Computed values

Sr2Ag2PBi [P3m1] by PET-OMAD-S (machine-learned potential) => unit cell volume 155.5 Å³, number of atoms in the cell 6